First-principles data

- hexagonal AgIrS2 (P63/mmc, #194): DFT (r2SCAN) nearest-neighbour bond length d(Ir–S) 2.37 Å, nearest-neighbour bond length d(Ag–S) 2.38 Å
- Ti3AtCl7 (Cm): hybrid DFT (HSE06) theoretical min. direct gap 1.29 eV, theoretical fundamental gap including spin–orbit effects 1.21 eV
- ZrSe5 (Cmcm): r²SCAN+rVV10 κ-weighted median phonon MFP (r2SCAN, BTE, 300 K) 11.5 nm, proportion of heat-carrying phonon scattering due to four-phonon interactions in an r2SCAN BTE calculation at 300 K 12.0 %
- La3GaO6 (Cmc21), O vacancy, site 8b at 0.16 0.01 0.27: r²SCAN with HSE06 band edges (remark: further charges may be stable) spectral width of the emission at T = 300 K (h⁺ capture, initial q = +1) 0.56 eV
- RbFeCl4 (Pnma): r²SCAN+U+rVV10 paramagnetic Curie–Weiss temperature -37 K
- rhombohedral YSc2In2N5 (R-3m, #166): DFT (PBEsol) lowest optical-branch frequency at the BZ center (negative for an imaginary mode) 81.56 cm^-1, ⟨ε∞⟩ 9.254, average lattice thermal conductivity at 300 K 8.592 W/m·K, basal-plane (⊥ c) lattice thermal conductivity at T = 300 K 9.970 W/m·K, c-axis lattice thermal conductivity at 300 K 5.835 W/m·K, lattice thermal conductivity (κxx + κyy + κzz)/3 at 300 K with one isotope per element 8.599 W/m·K
- film of tetragonal TiAl3(101) on tetragonal MnF2(101): r²SCAN+rVV10 (remark: this method failed a lab check: work of separation) interfacial work of separation 1.16 J m-2
- orthorhombic CaYCuS3 (Pnma, #62): DFT (r2SCAN) energy above the convex hull 20 meV atom⁻¹, E_coh 5.04 eV/atom, mass per unit volume 3.75 g/cm3
- orthorhombic LiCa2Br5 (Cmcm, #63): hybrid DFT (HSE06) theoretical min. direct gap 5.68 eV, theoretical fundamental gap including spin–orbit effects 5.62 eV
- monoclinic InGa3N4 (Cm, #8), vanadium substitutional on Ga, site 2a at 0.5 0 0.5, in equilibrium with the phases into which the crystal would decompose: r²SCAN with HSE06 band edges formation energy (charge +2, Fermi level at VBM) -1.93 eV, formation energy (charge +1, Fermi level at VBM) -0.68 eV, formation energy (charge 0, Fermi level at VBM) 1.28 eV
- monoclinic Sc8PtCu2 (C2/m, #12): DFT (r2SCAN) electric field gradient (EFG) Vzz at copper nuclei -4.12 ×10²¹ V/m², EFG asymmetry parameter η at the Cu site 0.39, Cu quadrupolar coupling magnitude 21.9 MHz, highest zero-field quadrupole resonance frequency of the Cu nuclei 11.2 MHz
- K2LiBO3 (C2), Be substituting for B, 1 in 4: DD-r²SCANH (remark: doubtful) theoretical largest gap near EF 4.928 eV
- triclinic Y3AuO6 (P-1, #2): r²SCAN shifted to the HSE06 gap refractive index at 589 nm in a direction 37° from the a axis 1.96, principal refractive index at 589 nm (axis inclined 25° to c) 2.19, refractive index n at 13° from [010] (λ = 589 nm) 2.27
- triclinic CuNb2S5O (P1, #1): DFT (PBEsol) volume per atom 20.6 Å³ per atom
- tetragonal LaScRhSi2 (I-4m2, #119): DFT (r2SCAN) Sc quadrupolar coupling magnitude 7.02 MHz, highest zero-field quadrupole resonance frequency of the Sc nuclei 1.50 MHz, electric field gradient (EFG) Vzz at rhodium nuclei 0.96 ×10²¹ V/m², EFG asymmetry parameter η at the Rh site 0.00, electric field gradient (EFG) Vzz at silicon nuclei -3.92 ×10²¹ V/m², EFG asymmetry parameter η at the Si site 0.24
- trigonal BaTaSbO6 (P-31c, #163), at 600 K: DFT (r2SCAN) frequency at which the normalised accumulated lattice thermal conductivity for 100 nm crystallites reaches 50% 58 cm^-1, frequency at which the normalised accumulated lattice thermal conductivity for 100 nm crystallites reaches 90% 233 cm^-1
- monoclinic NaBe2GaCl6 (C2/c, #15): r²SCAN shifted to the HSE06 gap photon energy at which the direct absorption coefficient reaches 1 μm⁻¹ 5.36 eV, theoretical blueshift of the absorption onset from the bandgap 0.04 eV, photon energy at which the direct absorption coefficient reaches 10 μm⁻¹ 5.44 eV, absorption coefficient at 589 nm from direct transitions 0.00 per μm, theoretical maximum power conversion efficiency of a 0.5 μm thick solar cell from direct absorption 0.0 %
- Ir3Rh (Pm-3m): DFT (PBEsol) average DOS within approximately ±0.2 eV of the Fermi level 0.997 states/eV per atom, average Fermi velocity 6.232 10⁵ m/s
- triclinic C10H10Br2Cl4CuN2 (P-1, #2): r²SCAN+rVV10 energy above the convex hull 218 meV atom⁻¹, E_coh 4.43 eV/atom, mass per unit volume 2.22 g/cm3
- monoclinic Ba4PdAs2 (Cc, #9), (110) facet: r²SCAN+rVV10 (remark: may be polar) surface formation energy 0.77 J m-2
- orthorhombic Bi2CuTiS5 (Cmc21, #36): r²SCAN+rVV10 net magnetization 0.05 μB/atom
- tetragonal Mg5IrPd4 (P4/mmm, #123), Ni substitutional on Ir, 1 in 4: DFT (PBEsol) average DOS within approximately ±0.4 eV of the Fermi level 0.307 states/eV per atom
- rhombohedral CdAl4As4Se (R3m, #160), As-site vacancy, site 3a at 0 0 0.05, in the growth that favours it most: r²SCAN with HSE06 band edges (remark: further charges may be stable) formation energy (charge -3, Fermi level at VBM) 9.23 eV
- Rb3Tl2PaSe6 (C2/m): r²SCAN+rVV10 6s-projected local density of states at the Fermi level per eV per thallium atom 0.46, 6p-projected local density of states at the Fermi level per eV per thallium atom 0.016, 6d-projected local density of states at the Fermi level per eV per protactinium atom 0.31, 5f-projected local density of states at the Fermi level per eV per protactinium atom 0.38, 4p-projected local density of states at the Fermi level per eV per selenium atom 0.22
- orthorhombic HfRhPb (Pnma, #62), +1.5% uniaxial strain along [100], other dimensions held: hybrid DFT (HSE06) average DOS within approximately ±0.4 eV of the Fermi level 0.458 states/eV per atom
- Bi7Sb3 (R3m): r²SCAN+rVV10 bare Drude plasma energy 1.91 eV, energy of the lowest-lying plasmon 14.30 eV, Q_LSP (−ε′/ε″) at 633 nm 0.30, solar absorptance of an opaque sample 28 %, fraction of daylight transmitted by a 10-nm-thick film 9 %, bandwidth of hyperbolic dispersion 0.00 eV
- Er3Os (Pnma): DFT (r2SCAN) interband part of Im ε(ω) at a photon energy of 0.5 eV 71, interband part of Im ε(ω) at a photon energy of 0.75 eV 49, interband part of Im ε(ω) at a photon energy of 1 eV 37, interband part of Im ε(ω) at a photon energy of 1.25 eV 25, interband part of Im ε(ω) at a photon energy of 1.5 eV 18, interband part of Im ε(ω) at a photon energy of 2 eV 20
- marcasite-type CoSb2, holes: HSE06+SOC maximum power factor per unit relaxation time (PF/τ) at 300 K 0.040 ×10¹⁰ W/(m K² s), maximum power factor per unit relaxation time (PF/τ) at 600 K 0.071 ×10¹⁰ W/(m K² s), maximum power factor per unit relaxation time (PF/τ) at 900 K 0.023 ×10¹⁰ W/(m K² s)
- Li3CuI4 (Amm2): DFT (PBEsol) directional harmonic mean hole mass ⟨1/mh*⟩⁻¹ 0.900 m_e, modulus of rigidity (Hill average) 6.19 GPa, polycrystalline Young's modulus (Hill) 16.89 GPa, Hill-averaged Poisson ratio 0.364, longitudinal wave velocity of the polycrystalline aggregate 2.661 km/s
- monoclinic Co3Ni2Ir2 (C2/m, #12): DFT (r2SCAN) plasma frequency 4.94 eV, √⟨v_F²⟩ 3.52 ×10⁵ m/s, electrical resistivity times electron MFP 8.56 ×10⁻¹⁶ Ω m², plasma frequency along the direction where it is lowest 3.93 eV, ωp,max 5.95 eV, ρλ product along the best axis 5.91 ×10⁻¹⁶ Ω m²
- rhombohedral Hf4N3 (R-3m, #166): WC average DOS within approximately ±0.2 eV of the Fermi level 0.400 states/eV per atom
- trigonal TiGeMoO6 (P-31c, #163): r²SCAN+U (remark: without LO-TO splitting) highest Γ-point phonon frequency 761 cm^-1